Calculated properties

- palladium zinc arsenide (Pd6Zn2As) (No. 136): DFT (r2SCAN) Pd 4d partial density of states at the Fermi level per eV per Pd atom 0.31, Zn 3d partial density of states at the Fermi level per eV per Zn atom 0.008, As 4s partial density of states at the Fermi level per eV per As atom 0.097, As 4p partial density of states at the Fermi level per eV per As atom 0.54
- Hf-Nb-Mn-Zn compound HfNbMn3Zn (No. 186), (10-10) face: DFT (r2SCAN) work function 3.90 eV
- Sr2Mg3H10 (C2/m): DFT (r2SCAN) mean Bader basin volume V_Bader of Sr 18.6 Å^3, mean Bader basin volume V_Bader of Mg 5.6 Å^3, mean Bader basin volume V_Bader of H 11.8 Å^3
- Ca-Au-Zn compound CaAu7Zn5 (No. 44): DFT (r2SCAN) C44 25.2 GPa, C55 11.7 GPa, C66 5.2 GPa
- C7H7NO5U (No. 2): r²SCAN+SOC hole-band spin splitting 0.00 meV, valence-band spin-splitting coefficient α 0.00 eV Å, spin splitting of the conduction band 0.00 meV, coefficient α of the linear-in-k spin splitting in the conduction band 0.00 eV Å
- Ca-Pt-Sn compound CaPtSn (No. 62): DFT (r2SCAN) density 8.76 g/cm³, decomposition energy ΔEd (compound minus competing phases) -81 meV/atom, atomisation energy per atom 4.66 eV/atom, total DOS at the Fermi energy 0.38 per eV per atom
- francium potassium fluoride (FrK4F5) (No. 12): DFT (r2SCAN) energy above the convex hull 29 meV/atom, density 3.78 g/cm³, SOC-corrected formation energy -2.868 eV/atom
- C4H10ClF2N (No. 14): hybrid DFT (HSE06) calculated minimum direct energy gap 7.30 eV, calculated band gap with SOC 7.24 eV
- sodium lithium tantalum selenide (NaLi2TaSe4) (No. 111): hybrid DFT (HSE06) calculated bandgap energy 3.43 eV
- CuGe2Te4 (No. 111): r²SCAN+rVV10 ρ × λ (worst axis) 26.6 ×10⁻¹⁶ Ω m²
- Zr-Ti-Cu compound ZrTiCu (No. 129): DFT (PBEsol) bulk resistivity at room temperature 33.7 μΩ cm
- Y-Hf-Pd compound YHf2Pd9 (No. 123): DFT (r2SCAN) mean Bader basin volume V_Bader of Y 13.1 Å^3, mean Bader basin volume V_Bader of Hf 12.5 Å^3, mean Bader basin volume V_Bader of Pd 17.4 Å^3
- lanthanum rhodium palladium arsenide (LaRhPdAs2) (No. 129): DFT (r2SCAN) N(EF) 0.39 per eV per atom
- lutetium gallium oxide (Lu3Ga5O12) (No. 230), substitutional silicon impurity at the gallium site, 24d site (0.38, 0, 0.25): DD-RSH-CAM ε(+/0) − Ev 6.63 eV, Ec − ε(+/0) 0.03 eV
- ordered Mg0.25Zn0.75F2 (No. 8), (010) face, top layer MgZn3F8, then MgZn3F8: DFT (r2SCAN) half the trace of the surface stress tensor (tensile positive) 0.9 N/m
- Mg14MnZn (P-6m2): DFT (r2SCAN) N(EF) 0.40 per eV per atom
- Mn-Ni-Ga compound MnNi3Ga2 (No. 123): DFT (r2SCAN) average QTAIM charge of Mn 0.64 e, average QTAIM charge of Ni -0.42 e, average QTAIM charge of Ga 0.31 e
- Pd8AgAl2 (Immm): DFT (r2SCAN) unscreened Drude plasma energy 4.25 eV, lowest unscreened intraband plasma energy over electric-field directions 4.19 eV, LSPR quality factor −ε′/ε″ (λ = 633 nm) 0.37, solar absorptance at zero transmittance 35 %, fraction of daylight transmitted by a 10-nm-thick film 24 %, hyperbolic spectral bandwidth Δ(ħω) 0.00 eV
- Ni-Rh-Al compound Ni4RhAl5 (No. 123): DFT (r2SCAN) absorption cross section per unit volume of a small sphere in water from 400 to 700 nm 22 μm²/μm³, absorption cross section per unit volume of a small sphere in water from 700 to 1350 nm 7.6 μm²/μm³
- lead titanium oxide (PbTiO3) (No. 11): DFT (r2SCAN) mean onsite force constant of the lead atoms 113 N/m, mean onsite force constant of the titanium atoms 459 N/m, mean onsite force constant of the oxygen atoms 188 N/m
- β-Ga2O3/β-Al0.5In0.25Ga1.25O3 on β-Al0.5In0.25Ga1.25O3(−201): a dielectric-dependent hybrid+SOC conduction-band edge of β-Al0.5In0.25Ga1.25O3 above that of β-Ga2O3 0.305 eV, calculated Eg(β-Ga2O3) 4.977 eV, calculated Eg(β-Al0.5In0.25Ga1.25O3) 5.127 eV
- SrAu2Al3 (C2/m): DFT (r2SCAN) electric field gradient Vzz at Sr 3.47 ×10²¹ V/m², (Vxx − Vyy)/Vzz at the Sr site 0.03, magnitude of e²qQ/h at the Sr site 25.6 MHz, highest Sr NQR frequency 4.27 MHz
- RbTl2TaBr8 (P2/m): r²SCAN+rVV10 energy above the convex hull 75 meV/atom, atomisation energy per atom 3.28 eV/atom, density 5.18 g/cm³, SOC-corrected formation energy -1.105 eV/atom
- Zn2GeS4 (No. 121), bands: hse06, direction: fastest, kelvin: 300, field: 100, length: 50: ensemble Monte Carlo (on r²SCAN's valleys corrected by HSE06) peak drift velocity vp of electrons 1.11 10⁷ cm/s, field E at which electron vd reaches 90% of v_max 61 kV/cm, field Ep at the maximum of the electron velocity-field characteristic 88 kV/cm, electron velocity roll-off from the peak field Ep to 2E_p 25 %, v_drift (electrons, F = 100 kV/cm) 1.10 10⁷ cm/s, average electron energy at 100 kV/cm 0.149 eV